Computed values

Q: What does r2SCAN+D3(BJ) give for trigonal In3As2Sb in P-3m1 (-1.2% uniaxial strain along [0001])?
A: The density of electronic states g(E) within roughly 0.2 eV on either side of the Fermi level is 0.442 states/eV per atom.